DFT results

With HSE06 with r²SCAN's spin-orbit shift, we obtain for WSi2N4 on Bi2Se3 a calculated band gap of WSi2N4 of 2.73 eV.